Calculated properties

Compound	Symmetry	Functional	Result
tetragonal Au2HfZr3	P4mm, No. 99	PET-OMat-S (machine-learned potential)	volume of the conventional unit cell (6 atoms) 126.6 Å³
orthorhombic As2B2GaSb	Imm2, No. 44	PET-OMat-S (machine-learned potential)	volume of the conventional unit cell 218.4 Å³; number of atoms in the cell 12